Calculated properties

* C6 Ta2 Ti3 V4 (No. 12): r2SCAN meta-GGA magnetic moment 0.00 μB per formula unit
* Mn1 Pr1 Rh1 Si2 (No. 119): r2SCAN meta-GGA (remark: 4f moments left out) net moment per formula unit 0.00 μB
* aluminum oxide hydroxide (No. 24): DFT (PBE) magnetic moment per formula unit 0.00 μB
* Bi1 F8 Ga1 (No. 2): HSE06+D3 net magnetic moment 0.00 μB per formula unit
* Cu1 Mn1 Si2 Th1 (No. 131): DFT (PBE) net moment 0.00 μB/formula unit
* Cr1 S4 Ti1 (No. 10): r2SCAN meta-GGA magnetic moment 2.18 μB/formula unit
* As3 Mn1 (No. 62): r2SCAN meta-GGA net moment 3.59 μB/formula unit
* In1 La1 Li2 Mg12 S16 (No. 123): r2SCAN meta-GGA total spin moment 0.00 μB/formula unit
* Ge1 Mg2 Ni2 (No. 15): r2SCAN meta-GGA magnetic moment 0.00 μB/formula unit
* thulia (No. 206): HSE06 hybrid DFT (remark: 4f moments left out) total spin moment 0.00 μB/formula unit
* FeCoSi2 (P21): r2SCAN meta-GGA magnetic moment 1.05 μB/formula unit
* ilmenite (TiFeO3): PBE+U magnetic moment 4.0 μB per formula unit
* Ba2 Cs1 O6 Tc1 (No. 14): r2SCAN meta-GGA total magnetic moment 0.00 μB per formula unit
* chlorine trifluoride (No. 62): r2SCAN meta-GGA magnetic moment 0.00 μB/formula unit
* MoNi3As3 (Pnma): r²SCAN+rVV10 magnetic moment 0.00 μB per formula unit
* Fe1 V4 (No. 12): r2SCAN meta-GGA net magnetic moment 0.37 μB per formula unit
* As2 Cr1 Ni1 Se6 (No. 5): r²SCAN+rVV10 (remark: another spin order may be lower) total spin moment 1.94 μB per formula unit
* Te4 V3 (No. 12): BEEF-vdW (remark: other calculations of this phase find no net moment) total magnetic moment 2.14 μB per formula unit
* N6 Th3 V1 (No. 36): r2SCAN meta-GGA total spin moment per formula unit 1.0 μB
* LuSmIn2 (Fm-3m): r2SCAN meta-GGA (remark: not the ground state) magnetic moment per formula unit 5.94 μB
* MgTe (F-43m): r²SCAN+rVV10 magnetic moment 0.00 μB/formula unit
* Sn2 V1 (No. 70): r2SCAN meta-GGA net magnetic moment 0.00 μB/formula unit
* Ag2SnTeS2 (Imm2): r²SCAN+rVV10 magnetic moment per formula unit 0.00 μB
* Pd72 Pt1 Si23 (No. 1): r2SCAN meta-GGA magnetic moment 0.00 μB per formula unit
* Ag5 Co6 Ta1 (No. 65): DFT (PBEsol) (remark: another spin order may be lower) net magnetic moment 6.95 μB/formula unit
* Cl6 Hg1 Pb2 (No. 2): r²SCAN+rVV10 total spin moment 0.00 μB per formula unit
* Pt3 Se6 Te2 Ti1 (No. 156): rev-vdW-DF2 total magnetic moment per formula unit 0.14 μB
* Mn2Pd8In (C2/m): r2SCAN meta-GGA net magnetic moment 0.00 μB per formula unit
* vanadium oxyphosphate (No. 2): r2SCAN meta-GGA net moment 0.00 μB/formula unit
* Al5 Mg1 (No. 63): optB86b-vdW total spin moment per formula unit 0.00 μB
* B4 Mn3 (No. 71): r2SCAN meta-GGA net moment per formula unit 7.02 μB
* CuMn2F6 (C2/m): r2SCAN meta-GGA magnetic moment per formula unit 9.0 μB